Simulation summary

CoRu7 (space group #187) by r2SCAN+DMFT at 600 K with a fixed double counting → minimum of the magnetic-ion character at the VBM and at the CBM (DMFT, 0 if gapless or if the gap is set by a wide band) 0.00 %, electronic heat capacity coefficient by DMFT 23.2 mJ/(mol K²)